Q: What does r2SCAN give for Y2Pt4InAl [#164]?
A: The interband ε2 (3 eV) is 8.8 and the interband ε2 (5 eV) is 7.5.

Task: estimate the r2SCAN result for Ta3Ru [#123].
Answer: unscreened plasma energy of free electrons 5.43 eV, least unscreened plasma energy over polarisations 4.36 eV, lowest plasmon 22.61 eV, plasmonic quality −ε1/ε2 at 633 nm 0.06, sunlight absorbed by an opaque piece 38 % and daylight through a 10 nm film 20 %

Task: estimate the r²SCAN+rVV10 with HSE06 band edges result for the P-3m1 La2O3(01-11)/Fm-3m ThO2(111) heterointerface, coincidence cell 2.
Answer: valence offset (film less substrate) 0.0324 eV and conduction offset (film less substrate) -0.725 eV

Q: What does r²SCAN+rVV10 give for Cs2NaCmBr6 [#225]?
A: The effective density of valence states at 300 K is 2.1e+20 per cm³, the distance to the next valence band of its spin is 0.00 eV and the distance to the valence top of the other spin is 0.18 eV.

Q: What does r²SCANh give for Bi2Ti3O9 [#158]?
A: The net magnetic moment is 0.00 μB/atom.

Task: estimate the HSE06 result for TaWMo2 [#44].
Answer: computed band gap 0.00 eV

Task: estimate the r²SCAN with spin–orbit coupling result for positive charge carriers (holes) in 6R-CaGe2 (remark: The undoped crystal's own electrons and holes change the coefficient by 10 μV/K or more up to 10²⁰ per cm³ at 300 K, up to 10²⁰ at 600 K and up to 10²⁰ at 900 K, and the second set's often at heavier doping and lower temperature too. Those values, of which some even have their sign reversed, hang on the overlap, and on giving electrons and holes the same relaxation time. r2SCAN can close a real gap. HSE06 gives these bands no gap).
Answer: Seebeck coefficient at 600 K (doping 1e+18 per cm³) -65 μV/K, Seebeck coefficient at 600 K (doping 1e+19 per cm³) -64 μV/K, Seebeck coefficient at 600 K (doping 1e+20 per cm³) -55 μV/K and Seebeck coefficient at 600 K (doping 1e+21 per cm³) 21 μV/K

Task: estimate the r2SCAN result for Ba3AuIn3Ge2 [#189].
Answer: mean Bader charge (Ba) 1.20 e, mean Bader charge (Au) -1.17 e, mean Bader charge (In) 0.00 e and mean Bader charge (Ge) -1.21 e